Calculated properties

crystal & symmetry & theory & mean bond length at the Ba site for 7-fold coordination [Å] \\
\hline
BaSrSnS4 & Ama2 & HSE06 hybrid DFT & 3.271 \\